First-principles data

| Formula | Space group | Method | Formation energy [eV/atom] |
|---|---|---|---|
| tetragonal Sc3ZrBi2 | P-4m2 | r2SCAN | -0.61 |